compound  space group  method  result  experimental value
Zr2AgNaF11  No. 2  r2SCAN  vibrational entropy (50 K) 48 J/(mol K); vibrational entropy (100 K) 140 J/(mol K); vibrational entropy (200 K) 297 J/(mol K); vibrational entropy (298 K) 417 J/(mol K); vibrational entropy (600 K) 656 J/(mol K); vibrational entropy (1000 K) 842 J/(mol K)  -
VMo3S3Se5  No. 156  PBEsol+DMFT  electronic heat capacity coefficient γ 14.86 mJ/(mol K²)  -
trigonal Se  No. 152  r2SCAN+rVV10  vibrational entropy (50 K) 7.8 J/(mol K); vibrational entropy (100 K) 18.0 J/(mol K); vibrational entropy (200 K) 32.4 J/(mol K); vibrational entropy (298 K) 41.8 J/(mol K); vibrational entropy (600 K) 58.8 J/(mol K); vibrational entropy (1000 K) 71.5 J/(mol K)  standard entropy = 10.144 cal/(mol K) (298.15 K)
CoTmC2  No. 38  r2SCAN, quasi-harmonic to first order, at constant pressure, with the electrons' part, if any  heat capacity at constant pressure at 300 K by r2SCAN 75.2 J/(mol K)  -
SnTiGeO6  No. 163  r2SCAN  vibrational entropy (50 K) 4.5 J/(mol K); vibrational entropy (100 K) 25.2 J/(mol K); vibrational entropy (200 K) 81.9 J/(mol K); vibrational entropy (298 K) 137.7 J/(mol K); vibrational entropy (600 K) 268.2 J/(mol K); vibrational entropy (1000 K) 376.2 J/(mol K)  -
FeSeO4F  No. 2  r2SCAN+U  vibrational entropy (50 K) 10.5 J/(mol K); vibrational entropy (100 K) 36.4 J/(mol K); vibrational entropy (200 K) 92.4 J/(mol K); vibrational entropy (298 K) 138.6 J/(mol K); vibrational entropy (600 K) 240.8 J/(mol K); vibrational entropy (1000 K) 324.8 J/(mol K)  -
TiAlFeO5  No. 36  r2SCAN+U  vibrational entropy (50 K) 3.2 J/(mol K); vibrational entropy (100 K) 20.8 J/(mol K); vibrational entropy (200 K) 72.0 J/(mol K); vibrational entropy (298 K) 122.4 J/(mol K); vibrational entropy (600 K) 237.6 J/(mol K); vibrational entropy (1000 K) 333.6 J/(mol K)  -
AlW6Nb  No. 166  PBEsol+DMFT  electronic heat capacity coefficient γ 12.136 mJ/(mol K²)  -
MnCrTi  No. 38  r2SCAN  energy above hull 72 meV/atom; cohesive energy 3.81 eV/atom; states at Fermi level 0.71 per eV per atom; unenhanced Sommerfeld coefficient 5.04 mJ/(mol K²); density 6.27 g/cm³  -
LaHfSi4C2N5  Cmc21  r2SCAN, harmonic  ratio of the lowest phonon gap's upper edge to its lower (1 if there is no gap) by r2SCAN 1; zero-point energy by r2SCAN 94.5 meV per atom; vibrational entropy at 298 K by r2SCAN 192 J/(mol K)  -
Fe3Al2  Fdd2  PBEsol+DMFT  electronic heat capacity coefficient γ 62.20 mJ/(mol K²)  -
Ga2GeTe  No. 122  r2SCAN, harmonic, at constant volume  harmonic heat capacity at 298 K by r2SCAN 94.4 J/(mol K)  -
Al3Cu2Rh  No. 65  PBEsol+DMFT  electronic heat capacity coefficient γ 3.138 mJ/(mol K²)  -
InNi3La2Si4  No. 115  r2SCAN  energy above hull 57 meV/atom; cohesive energy 4.98 eV/atom; states at Fermi level 0.36 per eV per atom; unenhanced Sommerfeld coefficient 8.6 mJ/(mol K²); density 6.51 g/cm³  -
RuCuI6  No. 12  r2SCAN+U+rVV10  energy above hull 85 meV/atom; states at Fermi level 0.73 per eV per atom; unenhanced Sommerfeld coefficient 13.76 mJ/(mol K²); density 5.97 g/cm³; formation energy with spin-orbit coupling -0.093 eV/atom  -
Ti4LaSr3N8  No. 35  r2SCAN, harmonic  ratio of the lowest phonon gap's upper edge to its lower (1 if there is no gap) by r2SCAN 1; zero-point energy by r2SCAN 61.8 meV per atom; vibrational entropy at 298 K by r2SCAN 341 J/(mol K)  -